Computed values

At the G0W0 from r2SCAN, with spin-orbit coupling where it matters, averaged at 300 K, over all directions level, ilmenite-type TiSnO3 (R-3) (start: r²SCAN, carriers: holes) shows an average effective mass of holes in one-shot GW of 0.52 m₀.